monoclinic SrCaSc2As2O2 in Pm
functional: MACE-MPA-0 (machine-learned potential)
lowest optical phonon at the zone centre (negative if imaginary): 51.35 cm⁻¹

hexagonal YCuIn in P-62m
functional: r2SCAN meta-GGA
permittivity at 633 nm (ε1): 1.8
permittivity at 633 nm (ε2): 16

amorphous MgO on Ge
functional: r²SCAN with hybrid band edges, after melting in r²SCAN
remark: this method failed its lab check
electron barrier: 1.591 eV
hole barrier: 3.452 eV
lab value: the interface of Ge with MgO: conduction band offset = 3.48 eV (MgO's edge is the higher, from measured valence offset and band gaps 7.83 and 0.67 eV, XPS core-level), valence band offset = 3.68 eV (Ge's edge is the higher, MgO film on n-type Ge(001), XPS core-level)

Ba3Pt4Sn4 in I-42m, Sr substituting for Ba, 1 in 9
functional: DFT (PBEsol)
substitution energy: 0.02 eV